Task: estimate the r2SCAN result for Sr3MgH8 in P63mc.
Answer: abs(CQ) for Mg 2.39 MHz and highest-frequency Mg NQR line 0.717 MHz

Task: estimate the r²SCAN+U result for MgZnMnSiO6 in Cmce.
Answer: abs(CQ) for Zn 10.4 MHz, highest-frequency Zn NQR line 3.09 MHz, electric field gradient (EFG) Vzz at manganese nuclei -4.55 ×10²¹ V/m², EFG asymmetry (Mn) 0.14, abs(CQ) for Mn 36.3 MHz and highest-frequency Mn NQR line 10.8 MHz

Task: estimate the r²SCAN+rVV10 result for C18H13F3INO2 in P-1, no. 2.
Answer: abs(CQ) for I 1984 MHz and highest-frequency I NQR line 593 MHz

Task: estimate the r²SCAN+rVV10 result for Ba2ZnSb2 in Ibam, no. 72.
Answer: abs(CQ) for Zn 1.63 MHz, highest-frequency Zn NQR line 0.484 MHz, electric field gradient (EFG) Vzz at antimony nuclei -14.9 ×10²¹ V/m², EFG asymmetry (Sb) 0.13, abs(CQ) for Sb 195 MHz and highest-frequency Sb NQR line 58.4 MHz